Within r2SCAN+U, Mg14ZnCrO16 in Pmmm is found to have a cell volume of 301.8 Å³ and a number of atoms in the cell of 32.